DFT-r2SCAN run on tin antimonide (SnSb3) (P-4m2) finished: magnetic moment = 0.0 μB/atom
DFT-r2SCAN run on Cs-Ca-Au-Hg compound CsCaAuHg3 (P3m1) finished: magnetic moment = 0.0 μB/atom
DFT-r2SCAN run on SrAlSiN3 (P21) finished: magnetic moment = 0.0 μB/atom
r2SCAN+rVV10 run on mercury beryllium telluride (Hg3BeTe4) (P-43m) finished: magnetic moment = 0.0 μB/atom
r2SCAN+U run on KFeTi3O8 (Cm) finished: magnetic moment = 0.0 μB/atom
DFT-r2SCAN run on lithium iron nitride (Li10Fe2N7) (P1) finished: magnetic moment = 0.2 μB/atom
DFT-PBE run on Ir3Al4Si3 (Im-3m) finished: magnetic moment = 0.0 μB/atom
r2SCAN+U run on zinc manganese fluoride (ZnMnF4) (Pnc2) finished: magnetic moment = 0.0 μB/atom
DFT-r2SCAN run on lithium cobalt oxide (Li3Co4O8) (P-3m1) (remark: the magnetic order is undecided) finished: magnetic moment = 0.0 μB/atom
DFT-r2SCAN run on BeCN2 (Cmc21) finished: magnetic moment = 0.0 μB/atom
r2SCAN+U run on Rb2Mn4O3F9 (R3) finished: magnetic moment = 0.8 μB/atom
DFT-PBE run on RbBiF6 (R-3) finished: magnetic moment = 0.0 μB/atom
DFT-r2SCAN run on ordered CuGa0.5Al0.5S2 (Pmn21) finished: magnetic moment = 0.0 μB/atom
DFT-r2SCAN run on thorium uranium silicide (ThUSi) (P21/m) finished: magnetic moment = 0.7 μB/atom
DFT-r2SCAN run on manganese thallium lead arsenide (Mn2TlPb2As2) (I4mm) finished: magnetic moment = 0.0 μB/atom
r2SCAN+U run on sodium iron oxide (Na4Fe5O10) (P1) (remark: the magnetic order is undecided) finished: magnetic moment = 0.0 μB/atom
DFT-r2SCAN run on c-HfO2 finished: magnetic moment = 0.0 μB/atom
PW91 run on CoCuAg2 (Fm-3m) finished: magnetic moment = 0.4 μB/atom
r2SCAN+rVV10 run on cesium bismuth fluoride (CsBiF6) (R-3) finished: magnetic moment = 0.0 μB/atom
r2SCAN+U+rVV10 run on CsVF4 (P4/mmm) finished: magnetic moment = 0.0 μB/atom
rev-vdW-DF2 run on Zr2Be2Te (R-3m) finished: magnetic moment = 0.0 μB/atom
DFT-r2SCAN run on RaSrHf2O6 (Cmmm) finished: magnetic moment = 0.0 μB/atom
DFT-r2SCAN run on titanium cobalt silicide (Ti6Co16Si7) (Fm-3m) finished: magnetic moment = 0.0 μB/atom
DFT-r2SCAN run on thallium manganese rhodium selenide (TlMnRhSe3) (Cmcm) finished: magnetic moment = 0.0 μB/atom
DFT-r2SCAN run on goethite (FeO(OH)) (Pnma) finished: magnetic moment = 0.0 μB/atom
DFT-r2SCAN run on LaPdSb2 (P4/nmm) finished: magnetic moment = 0.0 μB/atom
DFT-HSE06 run on potassium silver palladium chloride (K2AgPdCl5) (P4/mmm) finished: magnetic moment = 0.0 μB/atom
DFT (LDA) run on lithium aluminum niobium oxide (Li3Al2Nb3O12) (R3) finished: magnetic moment = 0.0 μB/atom
DFT-r2SCAN run on CrB-type ThRu finished: magnetic moment = 0.0 μB/atom
DFT-PBE run on LuOF (P4/nmm) finished: magnetic moment = 0.0 μB/atom
r2SCAN+rVV10 run on Rb2Sn2Po7 (P4/mbm) finished: magnetic moment = 0.0 μB/atom
DFT-r2SCAN run on calcium silver iron oxide (CaAg3Fe4O12) (Im-3) finished: magnetic moment = 0.7 μB/atom